Simulation summary

Within r2SCAN with HSE06's shift, amorphous Ge0.45Se0.29Te0.15Sb0.11 (remark: a learned potential made the glass) is found to have a RI at 1550 nm of 4.426.
C2/c CaGa4O7(110) on R-3m Ba3As2O8(0001) was studied in r2SCAN+rVV10 with HSE06 band edges, where its VBO (CaGa4O7 relative to Ba3As2O8) equals -0.0640 eV and its CBO (CaGa4O7 relative to Ba3As2O8) equals -1.85 eV.
Within r2SCAN+rVV10, HgBi4S7 (Cm) is found to have a splitting of the top two valence bands of 0.33 eV.
Within r2SCAN, Al3Zn9Mo2 (P-3m1) is found to have a ρλ along the worst axis of 21.4 ×10⁻¹⁶ Ω m².
(H6IO6)(HSO4) (P-1) was studied in r2SCAN+rVV10, where its single-crystal elastic constant C45 equals -1.5 GPa, its single-crystal elastic constant C46 equals -0.2 GPa and its single-crystal elastic constant C56 equals -5.5 GPa.
Within r2SCAN, GdIrBN (P4/nmm) is found to have a free-carrier plasma frequency of 2.61 eV, a √⟨v_F²⟩ of 5.07 ×10⁵ m/s, a λ × ρ0 of 38.7 ×10⁻¹⁶ Ω m², a lowest plasma frequency ωp of 1.68 eV, a max. plasma freq. of 2.97 eV and a product of resistivity and electron mean free path along the most favourable axis of 29.9 ×10⁻¹⁶ Ω m².
ZrHfGe2O8 (I-4m2) was studied in r2SCAN, where its dE_g/dP equals 32.8 meV/GPa, its calculated change in band gap per unit volumetric strain equals -7.04 eV, its calculated aV (lowest direct gap) equals -7.04 eV and its inverse volume compressibility equals 215 GPa.
VCoIrGa (F-43m) was studied in r2SCAN, where its elastic shear modulus equals 83.8 GPa, its Young's modulus (Y) equals 224 GPa, its lateral contraction ratio ν equals 0.34, its crystallographic density Dx equals 11.8 g/cm3, its inverse volume compressibility equals 230 GPa and its universal anisotropy index A^U equals 2.1.
Zn2EuPN4 (I-42m) was studied in r2SCAN, where its ΔHf equals -0.72 eV/atom.
Within r2SCAN + SOC, AlCuNi4 (P-1) is found to have a spin magnetisation of 0.20 T.
MoN2 (P-6m2) was studied in HSE06 + SOC, where its ni at 600 K equals 4.2e+14 cm^-3 and its ni at 900 K equals 3.8e+16 cm^-3.
Within r2SCAN+rVV10, PuNpCl5 (P21/m) is found to have a ΔHf of -2.42 eV/atom.
Within r2SCAN, Fe4CaGe6 (I-42m) is found to have a Vzz at the Ca nucleus of 3.06 ×10²¹ V/m², an EFG asymmetry (Ca) of 0.23, a Ca quadrupolar coupling magnitude of 3.02 MHz, a highest nuclear quadrupole resonance frequency of calcium of 0.644 MHz, a Vzz at the Fe nucleus of -3.54 ×10²¹ V/m² and an EFG asymmetry (Fe) of 0.71.
Within r2SCAN + SOC, Pt2CoMg (P4/mmm) is found to have a magnetic anisotropy constant K of -2.22 MJ/m³, a magnetic anisotropy ΔE of -0.80 meV per magnetic atom and a spin magnetisation of 0.50 T.
Within HSE06, Pb2SrRb2S4 (C2/m) is found to have a calculated VBM–CBM gap of 1.95 eV.
MnP-type FeP (Pnma) was studied in r2SCAN, where its 3d-projected local density of states at the Fermi level per eV per iron atom equals 0.16 and its 3p-projected local density of states at the Fermi level per eV per phosphorus atom equals 0.025.
Within r2SCAN+rVV10, N2H8PaF7 (P21/c) is found to have a single-crystal elastic constant C46 of 1.0 GPa.
Within HSE06, BaTeF6 (P21/c) is found to have a calculated Eg^dir of 6.65 eV, a calculated Eg (with SOC) of 6.50 eV and a calculated spin-orbit-corrected direct band-gap energy of 6.50 eV.
Hf3Co2Ir (P4/mmm) was studied in r2SCAN, where its ρλ along the worst axis equals 24.3 ×10⁻¹⁶ Ω m² and its transport spin polarization Pt equals 33 %.
Cd2K2SeS2 (C2/m) was studied in r2SCAN+rVV10, where its E above hull equals 53 meV per atom, its cohesive energy (E_coh) equals 2.94 eV/atom and its crystallographic density Dx equals 3.73 g/cm3.
NbFeMn2O6 (R3) was studied in GW (G₀W₀@r2SCAN), where its calculated Eg^dir equals 2.23 eV, its calculated Eg (with SOC) equals 2.18 eV, its quasiparticle residue at the top of the valence band equals 0.67 and its spectral weight of the quasiparticle peak at the CBM equals 0.60.
Within r2SCAN, a (131) slab of YSi2 (Cmmm) is found to have a WF of 4.00 eV. Measurements on YSi2 (phase not stated) find a work function of 3.2 eV (thermionic emission).
ZnHf3N (Cmcm) was studied in the bands' velocities (r2SCAN, with PBEsol's spin-orbit correction), where its ħω_p (r2SCAN, incl. any SOC correction) equals 3.84 eV.
Ru2LaB2 (I4/mmm) was studied in PET-OMAD-S (machine-learned potential) (remark: doubtful: the cell is unstable against strain in DFT), where its isotropic shear modulus μ (Hill approximation) equals 39.90 GPa, its E_VRH equals 105.0 GPa, its elastic stiffness coefficient c11 equals 153.0 GPa, its elastic stiffness coefficient c12 equals 60.01 GPa, its elastic stiffness coefficient c13 equals 70.19 GPa and its elastic stiffness coefficient c33 equals 149.9 GPa.
Within r2SCAN+rVV10, C7H6ClFO3S (P21/c) is found to have a calculated VBM–CBM gap of 4.33 eV.
Within r2SCAN, Ir2Nb3Ti3 (Pmm2) is found to have an elastic Debye temperature θD of 370.7 K.
Within r2SCAN, Ga5Ho3O12 (Ia-3d) (absolute temperature 300 K) is found to have an isotope-pure lattice thermal conductivity (LTC) of 6.6 W/m·K, a constant-volume volumetric heat capacity ρc_v of 2.76 MJ/(m³ K), a heat-capacity-weighted phonon–phonon linewidth in per cent of frequency of 1.9 and a cubic force at classical thermal amplitudes (% of harmonic) of 15.
Within r2SCAN, Sn6Au4Sr (I-42m) is found to have a 4d-projected local density of states at the Fermi level per eV per strontium atom of 0.22, a 5d-projected local density of states at the Fermi level per eV per gold atom of 0.056, a 5s-projected local density of states at the Fermi level per eV per tin atom of 0.048 and a 5p-projected local density of states at the Fermi level per eV per tin atom of 0.33.
Nb9Ta (P4/mmm) was studied in r2SCAN, where its volume-normalised absorption cross-section of a small spherical particle in water over 400–700 nm equals 13 μm²/μm³ and its volume-normalised absorption cross-section of a small spherical particle in water over 700–1350 nm equals 4.6 μm²/μm³.
Within PBEsol, Al4PdNiRu4 (Amm2) (remark: doubtful: the cell and its end members may not have kept one structure) is found to have a ΔH_mix relative to Ru2NiAl2 (I4mm) and Ru2PdAl2 (I4mm) of 18.54 meV per atom.
Within r2SCAN+rVV10, LaK2Cl5 (Pnma) is found to have an E above hull of 0.0 meV per atom, a cohesive energy (E_coh) of 4.20 eV/atom and a crystallographic density Dx of 2.99 g/cm3. Experiment gives LaK2Cl5 (Pnma) a density of 2.89 g/cm³ (Y2HfS5 type).
Within r2SCAN, Hg4Ag5P8Cl5 (C2/m) is found to have a single-crystal elastic constant C11 of 91.2 GPa, a single-crystal elastic constant C12 of 45.6 GPa, a single-crystal elastic constant C13 of 35.1 GPa, a single-crystal elastic constant C22 of 84.2 GPa, a single-crystal elastic constant C23 of 38.9 GPa and a single-crystal elastic constant C33 of 114 GPa.